Task: estimate the r²SCAN result for orthorhombic SrCaPd10 (Pmmm, orthorhombic).
Answer: volume 18.2 Å³ per atom

Q: What does r²SCAN give for BeGaAlTe4 (I-4)?
A: The calculated smallest direct gap is 2.061 eV.

Task: estimate the r2SCAN+rVV10 with HSE06 band edges result for the Cu_Mg defect in tetragonal Cu2MgSnTe4 (I-42m, tetragonal).
Answer: unpaired electrons (charge 0) 1 and unpaired electrons (charge -1) 0.00

Q: What does r²SCAN give for trigonal BaCaMg2Si2 (P-3m1, trigonal)?
A: The vibrational free energy (50 K) is 33 meV/atom, the vibrational free energy (100 K) is 29 meV/atom, the vibrational free energy (200 K) is 10 meV/atom, the vibrational free energy (298 K) is -19 meV/atom, the vibrational free energy (600 K) is -151 meV/atom and the vibrational free energy (1000 K) is -385 meV/atom.

Q: What does HSE06 give for Ba6Y2In4O15 (P2/c)?
A: The calculated least direct gap is 3.46 eV.

Task: estimate the r²SCAN result for the (101) surface of Sc2Rh5P2 (P4/mmm) (ending in Sc over P).
Answer: work function 4.03 eV

Task: estimate the r2SCAN with HSE06 band edges result for interstitial Al in Ca3Al2O6 (I4/mmm) (remark: further charges may be stable).
Answer: emission width at 300 K (hole capture at charge +2) 0.74 eV

Task: estimate the rVV10 result for monoclinic MoSnO2 (C2/m, monoclinic).
Answer: calculated band gap 0.00 eV

Task: estimate the SevenNet-l3i5 (machine-learned potential) result for orthorhombic RhFeBi2O8 (Cmmm, orthorhombic).
Answer: bulk modulus 145 GPa

Q: What does r²SCAN give for tetragonal Ti5Co3 (P4/mmm, tetragonal)?
A: The net moment is 0.24 μB per atom.

Q: What does vdW-DF2 give for trigonal Sn3TeS3Se2 (P3m1, trigonal)?
A: The density of states within about 0.2 eV of the Fermi level is 0.241 states/eV per atom.

Task: estimate the r2SCAN+rVV10 result for triclinic C8H10BaN4O8 (P-1, triclinic).
Answer: calculated least direct gap 3.97 eV

Q: What does HSE06 give for hexagonal La3AlTiS7(10-10) (P6_3, hexagonal) (top layer S, then S and La, from the bulk band edges)?
A: The surface ionization energy is 4.70 eV.

Task: estimate the r²SCAN result for hexagonal SrNiAs (P-6m2, hexagonal).
Answer: volume 21.5 Å³ per atom

Task: estimate the r²SCAN result for monoclinic Ca6Rh2N (P2_1/c, monoclinic).
Answer: elastic constant (C44) 26.6 GPa, elastic constant (C55) 20.1 GPa, elastic constant (C66) 22.3 GPa, elastic constant (C15) -1.0 GPa, elastic constant (C25) 0.5 GPa and elastic constant (C35) -0.1 GPa

Q: What does r2SCAN+U give for triclinic Mn4O5(OH)3 (P1, triclinic)?
A: The largest atomic moment is 3.42 μB, the magnetisation is 1.37 T and the lead of parallel spins over the best other order is 21 meV per magnetic atom.

Task: estimate the r²SCAN result for cubic ZnCr2Se2S2 (F-43m, cubic) (at 300 K).
Answer: median free path (heat carriers) 230 nm, median speed (heat carriers) 2.8 km/s and median lifetime (heat carriers) 60 ps

Q: What does r2SCAN+rVV10 with HSE06 band edges give for the YF3(111)/Cr(110) interface?
A: The electron barrier is 3.58 eV.

Q: What does r²SCAN give for cubic Sr2GaTcO6 (Fm-3m, cubic)?
A: The states at the Fermi level is 0.30 per eV per atom.

Q: What does r²SCAN give for CaBi2O6 (P42/mnm)?
A: The hydrostatic bulk modulus is 129 GPa.

Q: What does r²SCAN give for SrTi4(AsO4)6 (R-3) (at 300 K)?
A: The cubic forces at classical thermal displacements percent of harmonic is 15.

Q: What does r2SCAN+rVV10 with HSE06 band edges give for the 1L-ZrSe3/Pt(110) interface (remark: the sheet didn't stay whole; this method failed a lab check: a barrier's change between two contacts, against spectra)?
A: The electron barrier is 0.342 eV and the hole barrier is 0.881 eV.

Task: estimate the r²SCAN result for Sc2InSe4 (Cmcm).
Answer: unscreened plasma energy of free electrons 1.56 eV, least unscreened plasma energy over polarisations 0.73 eV, lowest plasmon 0.61 eV, interband onset 1.07 eV, width of clear window above plasmon 0.46 eV and sunlight absorbed by an opaque piece 66 %

Q: What does r²SCAN give for tetragonal Li2CaPbF8 (I-4, tetragonal)?
A: The energy of formation is -3.03 eV per atom.